Simulation summary

| Crystal | Space group | Method | Result |
|---|---|---|---|
| high-temperature hexagonal CsCuCl3 | P63/mmc | MS2 | unit cell volume 268.9 Å³; number of formula units Z 2; volume per atom 26.89 Å³ |
| Ag5 Au2 | C2/m | HSEsol+SOC | unit-cell volume (14 atoms) 234.6 Å³ |
| C1 V2 Zn2 | R-3m | r2SCAN+D3(BJ)-ATM | cell volume V (hexagonal axes, 15 atoms) 183.4 Å³; volume per atom 12.23 Å³ |
| Mg3 Ni4 O24 Sc1 Ti8 | R3 | DFT (r2SCAN) | unit cell volume (hexagonal axes, Z = 3) 1228 Å³ |
| Cu2 Pt1 | P-3m1 | PET-OMat-S (machine-learned potential) | unit cell volume (3 atoms) 39.95 Å³ |
| Ge2 Ni3 Pt1 Si2 | Pm | DFT (r2SCAN) | unit cell volume 107.3 Å³; number of atoms in the cell 8; volume per atom 13.42 Å³ |
| skutterudite IrAs3 | - | hybrid DFT (HSE06) | conventional cell volume 609.0 Å³; number of formula units Z 8 |
| Ag1 Au1 Ni2 Sn4 | P2/m | BEEF-vdW | unit cell volume (8 atoms) 167.4 Å³ |
| Cs4 I12 Sn1 Ti1 | R-3m | MACE-MPA-0 (machine-learned potential) | unit cell volume (hexagonal axes) 2566 Å³; number of atoms in the cell 54; volume per atom 47.53 Å³ |
| C4 Rh1 Sc3 | Immm | MACE-MPA-0 (machine-learned potential) | volume of the conventional unit cell 187.3 Å³; number of formula units Z 2; volume per atom 11.70 Å³ |
| y-Y2Si2O7 | - | MACE-MPA-0+D3(BJ) (machine-learned potential) | unit cell volume 286.9 Å³; number of formula units Z 2 |
| Cd1 Hg1 S1 Te1 | Pm | DFT (r2SCAN) | volume of the unit cell 242.4 Å³; number of atoms in the cell 8 |